Calculated properties

| formula | symmetry | theory | remark | result |
|---|---|---|---|---|
| Li2PdAu | Fm-3m, no. 225 | r²SCAN | - | volume of the unit cell 217.3 Å³; number of atoms in the cell 16 |
| Co2GaAl | Fm-3m, no. 225 | r2SCAN+rVV10 | - | volume of the unit cell (16 atoms) 182.7 Å³ |
| Hf2Ti3In | Pmc21, no. 26 | r²SCAN | - | volume of the unit cell (12 atoms) 237.6 Å³ |
| Ge2ZrTiO6 | P4mm, no. 99 | MACE-MPA-0 (machine-learned potential) | - | volume of the unit cell (10 atoms) 135.8 Å³ |
| AlV3O6 | R3, no. 146 | GGA-PBEsol | not the ground state | volume of the unit cell (hexagonal axes) 285.2 Å³; number of atoms in the cell 30 |
| In5As3Sb2 | I-4m2, no. 119 | r²SCAN | - | volume of the unit cell 621.9 Å³; number of atoms in the cell 20; volume per atom 31.09 Å³ |
| YGe3 | Pm-3m, no. 221 | PET-OMAD-S (machine-learned potential) | - | volume of the unit cell 77.01 Å³; number of atoms in the cell 4 |
| NaSnBi2 | P4/mmm, no. 123 | r²SCAN | - | volume of the unit cell (Z = 1) 115.5 Å³ |
| Tl2Cu2SnS4 | Fmm2, no. 42 | r2SCAN+rVV10 | - | volume of the unit cell (Z = 4) 792.7 Å³; volume per atom 22.02 Å³ |
| Mn3ReO6 | Pc | r²SCAN | - | volume of the unit cell 215.0 Å³; number of formula units Z 2 |
| Hf2TiN4 | P4122, no. 91 | r²SCAN | - | volume of the unit cell 346.4 Å³; number of atoms in the cell 28 |
| Cs2SiP2 | Ibam, no. 72 | MACE-MPA-0+D3(BJ) (machine-learned potential) | - | volume of the unit cell 626.8 Å³; number of atoms in the cell 20 |
| Ba2ScNbSe6 | Fm-3m, no. 225 | r²SCAN | - | volume of the unit cell 1109 Å³; number of formula units Z 4 |
| SrHBr | P4/nmm | PBE+D3(BJ) | - | volume of the unit cell (6 atoms) 127.2 Å³ |
| Mo2RuCo | P4/mmm | GGA-PBEsol | - | volume of the unit cell (4 atoms) 53.78 Å³ |
| Pt3IrSi4 | Cm, no. 8 | r²SCAN | - | volume of the unit cell (Z = 4) 474.5 Å³; volume per atom 14.83 Å³ |
| Ru3Co2RhAl6 | Cmmm | GGA-PBEsol | doubtful: it relaxed to a cell whose proportions differ from the given one's by over 8% | volume of the unit cell (24 atoms) 302.4 Å³; volume per atom 12.60 Å³ |
| perovskite KMgF3 | - | GGA-PBEsol | - | volume of the unit cell 63.26 Å³; number of atoms in the cell 5 |
| TaNi4Rh | F-43m, no. 216 | r²SCAN | - | volume of the unit cell (24 atoms) 287.0 Å³; volume per atom 11.96 Å³ |
| Sn3SSeTe | P3m1, no. 156 | PET-OMat-S (machine-learned potential) | - | volume of the unit cell (6 atoms) 172.6 Å³; volume per atom 28.77 Å³ |
| La3BeAlO7 | P63, no. 173 | r²SCAN | - | volume of the unit cell (24 atoms) 337.2 Å³ |
| B1 TaC | - | revPBE | - | volume of the unit cell (8 atoms) 90.77 Å³ |
| Sn4SSe2Te | Pm, no. 6 | LDA | - | volume of the unit cell 207.8 Å³; number of formula units Z 1; volume per atom 25.98 Å³ |
| AlVSe2Te2 | Pm | PBE+D3(BJ) | - | volume of the unit cell (Z = 1) 136.8 Å³; volume per atom 22.80 Å³ |